First-principles data

## V2Ag2C (R-3m)
DFT-r2SCAN results
ρ: 8.102 g/cm3
mean NN distance: 2.345 Å
a-axis length: 2.914 Å
c lattice constant: 27.56 Å
average Ag-site bond length (12 nearest neighbors): 2.905 Å

## Th2OsZn (P21/m)
DFT-r2SCAN results
electronic density of states N(EF) with SO coupling: 0.69 per eV per atom

## Y2Si4CN6 (P21/c)
DFT-r2SCAN results
carbon electric field gradient (Vzz): 0.29 ×10²¹ V/m²
ηQ(C): 0.56

## Fe2CuGe (P4/mmm)
DFT-r2SCAN results
enthalpy of formation: -0.03 eV atom⁻¹

## LuNpO3 (No. 62)
r2SCAN+U results
lutetium electric field gradient (Vzz): 5.54 ×10²¹ V/m²
ηQ(Lu): 0.13
Lu NQCC (absolute value): 467 MHz
highest Lu NQR frequency: 100 MHz

## Cs2SiAs2 (No. 72)
r2SCAN+rVV10 results
elastic constant C11: 30.7 GPa
elastic constant C12: 12.2 GPa
elastic constant C13: 8.6 GPa
elastic constant C22: 38.5 GPa
elastic constant C23: 5.0 GPa
elastic constant C33: 76.9 GPa

## Si0.64N0.36 glass (2.362 g/cm3)
DFT-r2SCAN results
remark: a learned potential made the glass
zero-frequency dielectric constant: 10.853

## SiP2O7 (silicon pyrophosphate) (No. 176)
DFT-r2SCAN results
incompressibility: 95 GPa

## Si0.51Ti0.25La0.18Zr0.06O1.91 glass
r2SCAN+rVV10 results
remark: a learned potential made the glass
Cahill minimum lattice thermal conductivity at room temperature: 0.97 W m⁻¹ K⁻¹
glass-limit thermal conductivity from Cahill's formula for T ≫ ΘD: 1.1 W m⁻¹ K⁻¹
longitudinal sound velocity: 5.32 km s⁻¹
transverse elastic wave velocity: 2.90 km s⁻¹

## ZrHf2B6 (No. 191)
DFT-HSE06 results
average DOS within approximately ±0.2 eV of the Fermi level: 0.083 states/eV per atom

## ScAsTe (No. 129)
r2SCAN+rVV10 results
ρ: 6.22 g/cm3
formation energy with respect to competing phases: 40 meV per atom
E_coh: 4.38 eV atom⁻¹
total DOS at the Fermi energy: 0.31 per eV per atom

## TlSbF4 (P21/c)
DFT-HSE06 results
theoretical band gap: 5.20 eV